formula  space group  functional  remark  total spin moment [μB per formula unit]
MgInO2  R-3m  r2SCAN  -  0.00
CoCuAl  P3m1  PBEsol  another spin order may be lower  1.08
Ni3In2Se2  R-3m  r2SCAN  the magnetic order is undecided  0.25
TlAlSi2O6  I4/mcm  r2SCAN+rVV10  -  0.00
YbMn2Sb2  P-3m1  r2SCAN  4f moments left out  0.00
Ba3Ga3Si  Imm2  r2SCAN  the magnetic order is undecided  0.6
BaNi2Cl6  P-31m  r2SCAN+U  the magnetic order is undecided  4.00
Rb6Fe2Ge5As7  Cm  r2SCAN  -  0.00